Simulation summary

Formula & Functional & Remark & Calculated slab band gap [eV] \\
\hline
amorphous SiO$_2$/largely crystalline HfO$_2$ with a mixed oxide layer of 50% Gd and 50% P & r²SCAN with HSE06's opening & a learned potential made the glass; 4f levels left out & 4.900 \\